Computed values

r²SCAN gives LiHgPS4 (I-4) a volume of 23.6 Å³/atom.
PBEsol + SOC gives Sc2Pt (Pnma) a ⟨v_F²⟩^(1/2) of 0.15 ×10⁶ m/s, a ħω_ln of 12 meV, an Allen–Dynes root-mean-square phonon frequency ω_2 of 18 meV, a λ⟨(ħω)²⟩ of 150 meV², a median phonon energy weighted by α²F(ω)/ω of 12 meV and a high-energy cut-off of the phonon spectrum of 34 meV.